Cd2ZnTe3 (space group P3m1) (-0.5% biaxial strain in the (0001) plane) was studied in hybrid DFT (HSE06), where its wavenumber of the lowest-lying optical phonon at the Brillouin zone centre (negative if imaginary) equals 29.03 1/cm.
Ga4BN4As (space group R3m) (on the lattice of Al4BN4As) was studied in r²SCAN+rVV10, where its density of states within about 0.2 eV of the Fermi energy equals 0.104 states/eV per atom.
ZrO2 with a crystalline Ti3ScC4 overlayer, with 2 O/nm² at the interface was studied in r²SCAN with HSE06 band edges (remark: a learned potential made the glass; doubtful), where its E_F − E_v at the interface equals 4.327 eV.
Within DFT (r2SCAN), NbNiRhGa (space group I-4m2) is found to have an occupation n_4d per Nb atom of 4.2, an occupied Nb 4d band center relative to the Fermi level of -3.13 eV, an occupation n_3d per Ni atom of 8.8, an occupied Ni 3d band center relative to the Fermi level of -2.41 eV, an occupation n_4d per Rh atom of 8.2 and an occupied Rh 4d band center relative to the Fermi level of -3.36 eV.
Within DFT (r2SCAN), GaSiO3 (space group P1) is found to have a mass of H₂O taken up from ice in the first step relative to the material's initial mass of 12.4 %.
URbO3Cl (space group P21/m) was studied in hybrid DFT (HSE06), where its ε_∞ equals 3.03, its optical refractive index equals 1.74, its birefringence δ equals 0.215, its optical reflectivity at photon energies below E_g equals 0.073 and its electronic part of the polarisability (α_el) equals 12.3 Å³ per formula unit.
AlIrRh6 (space group P4/mmm) was studied in DFT (r2SCAN), where its ε″ (interband, 3 eV) equals 18 and its ε″ (interband, 5 eV) equals 5.5.
C replacing As in IrSbAs (space group P21/c) was studied in r²SCAN with HSE06 band edges (remark: further charges may be stable), where its zero-phonon energy for electron capture at a centre of charge 0 equals 0.88 eV, its Franck–Condon relaxation energy on electron trapping by the 0 charge state equals 0.49 eV, its mean phonon energy E_ph for capture of an electron by the 0 charge state equals 20 meV, its lower limit of the Huang-Rhys parameter for electron capture at q = 0 equals 24.4, its classical NMP barrier (e⁻ capture, initial charge state 0) equals 0.08 eV and its luminescence peak if a centre of charge 0 captures an electron radiatively equals 0.39 eV.
6H SiC(0001)B contacted by hexagonal ScB2(0001) was studied in r²SCAN+rVV10 with HSE06 band edges (remark: this method failed a lab check: a barrier's change between two metals on one substrate), where its E_c − E_F at the interface equals 0.64 eV and its E_F − E_v at the interface equals 2.27 eV.
Within r²SCAN+rVV10, Tl2AgCuI4 (space group I-42m) is found to have a principal component of the electric field gradient at the thallium site of -4.35 ×10²¹ V/m², an EFG asymmetry (Tl) of 0.27, a principal component of the electric field gradient at the silver site of -4.03 ×10²¹ V/m², an EFG asymmetry (Ag) of 0.00, a principal component of the electric field gradient at the copper site of -0.87 ×10²¹ V/m² and an EFG asymmetry (Cu) of 0.00.
Within HSEsol, calciotantite (Ta4CaO11) is found to have an ε_∞ of 4.40.
Pt8Cr2W (space group Immm) was studied in DFT (r2SCAN), where its average net Bader charge per W atom equals 1.48 e, its average net Bader charge per Cr atom equals 1.16 e and its average net Bader charge per Pt atom equals -0.47 e.
Within DFT (r2SCAN), Ni2La2Si (space group Immm) is found to have a B_0 of 71 GPa.
C9H18N4O2 (space group P-1) was studied in hybrid DFT (HSE06), where its calculated band gap E_g equals 5.51 eV.
Within DFT (PBEsol), Sn2ZnCa2 (space group C2/m) (remark: without LO-TO splitting) is found to have a highest phonon wavenumber at q = 0 (without LO–TO splitting) of 192 1/cm.
YNiAl (space group Pbcm) was studied in DFT (r2SCAN), where its ΔH_f equals -0.58 eV/atom.
TiPbO4 (space group I41md) was studied in DFT (r2SCAN), where its powder SHG coefficient equals 1.87 pm/V, its largest nonlinear optical coefficient d with fundamental and second harmonic polarised in the same direction equals 4.23 pm/V and its Miller's rule coefficient Δ equals 0.010 pm/V.
Within DFT (r2SCAN), Mo3Rh5 (space group Cmmm) is found to have an average net Bader charge per Mo atom of 0.78 e and an average net Bader charge per Rh atom of -0.47 e.
Within TM, In2MgGeN4 (space group I-42m) is found to have a ΔH_f of -0.30 eV/atom.
SnAlSbO6 (space group P-31c) was studied in DFT (r2SCAN), where its occupation n_5s per Sb atom equals 0.7, its occupied Sb 5s band centre relative to the VBM equals -7.94 eV, its occupation n_5p per Sb atom equals 1.1, its occupied Sb 5p band centre relative to the VBM equals -4.53 eV, its occupation n_2p per O atom equals 5.1 and its occupied O 2p band centre relative to the VBM equals -2.54 eV.
MnCu2Br4 (space group I-42m) was studied in r²SCAN+U+rVV10, where its total magnetic moment per atom equals 0.71 μ_B/atom.
Within hybrid DFT (HSE06), the complex formed by a H interstitial defect and S replacing C in 4H-carborundum (space group P63mc) (remark: S_C–H_i(+3) is lower with its parts further apart) is found to have a metastable ε(3+/2+) − E_v of 1.28 eV and a metastable E_c − ε(3+/2+) of 1.86 eV.
Cd3Ba4Li2As6 (space group Cmcm) was studied in r²SCAN+rVV10 shifted to the HSE06 gap, where its refractive index along the a axis at 589 nm equals 3.94, its refractive index n_b at 589 nm equals 3.46 and its refractive index at 589 nm for light polarized along c equals 3.43.
Ag2GeTe3(11-1) (space group Cc) (Te-terminated, with Te and AgGe beneath, from the bulk band edges) was studied in hybrid DFT (HSE06), where its surface ionisation energy equals 5.12 eV.
Within r²SCAN + spin-orbit coupling, α-dicesium molybdate (space group Pnma) is found to have a valence-band spin splitting of 0.00 meV, an α (VB spin splitting) of 0.00 eV Å, a conduction-electron spin splitting of 0.00 meV and a spin-splitting coefficient α for conduction electrons of 0.00 eV Å.
Within r²SCAN with HSE06 band edges, Y replacing Ba in BaPdS2O8 (space group C2/m) (optimal growth conditions for forming the defect) is found to have an E_f(q = +1, E_F = E_VBM) of -0.24 eV and an E_f(q = 0, E_F = E_VBM) of 1.41 eV.
Ga2Ni8B (space group Immm) was studied in DFT (r2SCAN), where its principal component of the electric field gradient at the gallium site equals -1.89 ×10²¹ V/m², its EFG asymmetry (Ga) equals 0.33, its magnitude of the Ga quadrupole coupling constant equals 7.80 MHz, its position of the highest-frequency peak in the gallium NQR spectrum equals 3.97 MHz, its principal component of the electric field gradient at the boron site equals 1.36 ×10²¹ V/m² and its EFG asymmetry (B) equals 0.19.
Hf3Y4O12(01-1) (space group P-1) (terminated by 2 O, with O beneath, from the bulk band edges) was studied in DFT (r2SCAN), where its surface ionisation energy equals 6.80 eV.
Within DFT (r2SCAN), HfMnRuPt (space group F-43m) is found to have a m(Mn) of 4.09 Bohr magnetons, a m(Ru) of 0.55 Bohr magnetons and a m(Pt) of 0.24 Bohr magnetons.
Rh5Sc2P2 (space group P4/mmm) was studied in DFT (r2SCAN), where its volume equals 14.9 Å³ per atom.
R-3c LaCuO3(01-12) on P63mc ZnO(11-20) was studied in r²SCAN+rVV10 (remark: this method failed a lab check: work of separation), where its separation work equals 2.48 J m-2.
Within DFT (r2SCAN), monazite-type lanthanum orthoarsenate (space group P21/c) is found to have a K/μ of 2.25, a v_l of 5.53 km/s, a transverse sound velocity of 2.92 km/s, an average acoustic velocity of 3.26 km/s, a T_Debye of 404 K and a lower limit of lattice thermal conductivity of 1.1 W/m-K.